Computed values

Formula, Symmetry, Case, Method, Remark, Result
rhombohedral Sr6CaZr(BO3)6, "R-3, no. 148", negative charge carriers (e⁻), r2SCAN + SOC, "The electrons are so heavy that they may hop rather than move in bands, which the calculation assumes", highest power factor over relaxation time (300 K) 2.1 ×10¹⁰ W/(m K² s); highest power factor over relaxation time (600 K) 1.8 ×10¹⁰ W/(m K² s); highest power factor over relaxation time (900 K) 1.4 ×10¹⁰ W/(m K² s)
tetragonal ScWIr6, "P4/mmm, no. 123", -, DFT-r2SCAN, -, colour CIELAB (L*) 83; colour CIELAB (a*) -2; colour CIELAB (b*) -2; colour CIELAB (C*) 3
BaCuBiS3, P21/m, -0.75% uniaxial strain along [010], DFT-PBEsol, doubtful, hole mass (harmonic mean over directions) 1.393 m_e
Na2UBr6, P-3m1, -, r2SCAN+U, -, highest phonon frequency 211 cm-1; highest longitudinal phonon frequency at gamma 211 cm-1; mean phonon frequency 100 cm-1; Debye temperature of the mean phonon frequency 193 K; widest phonon gap 32 cm-1; zero point energy 18.7 meV/atom